crystal	space group	method	remark	result
MnCrO3(OH)	Cc, #9	r2SCAN+U	-	magnetic moment per formula unit 6.00 μB
Ir2SiO6	P42/mnm	r²SCAN	-	total magnetic moment per formula unit 0.00 μB
MgZnGa2	Pnma	r²SCAN	-	magnetic moment per formula unit 0.00 μB
Nb2BS	P63/mmc	r²SCAN	-	magnetic moment 0.00 μB per formula unit
CuScTe2	R3m, #160	HSE06	-	total magnetic moment per formula unit 0.00 μB
SnI4	P21/c, #14	r2SCAN+rVV10	-	total spin moment 0.00 μB per formula unit
lawrencite (FeCl2)	-	revPBE+D3	D3 may have made this false; in its own antiferromagnetic order	total spin moment 0.00 μB per formula unit
FeCoB2	P21/m, #11	r2SCAN+rVV10	other calculations of this phase find no net moment	magnetic moment 1.25 μB per formula unit
Pt3Ga7	Im-3m	r2SCAN+rVV10	-	total spin moment 0.00 μB/formula unit
LaCuSe2	P21/c, #14	PBE	-	net magnetic moment 0.00 μB/formula unit
TiVSn2S8	C2/m, #12	HSE06	another spin order may be lower	magnetic moment 0.93 μB/formula unit
Li11O4(PO4)	P-42m, #111	r²SCAN	-	M_tot per f.u. 0.00 μ_B
MgAl2HfN4	R-3m, #166	r²SCAN	-	magnetic moment 0.00 μB per formula unit
GeSi4H2	Cmcm, #63	r2SCAN+D4	-	net magnetic moment 0.00 μB per formula unit
NaOH	P4122	PBE	-	magnetic moment 0.00 μB per formula unit
TmScRh2Te2	I-42d, #122	r2SCAN+rVV10	4f moments left out	magnetic moment 0.00 μB/formula unit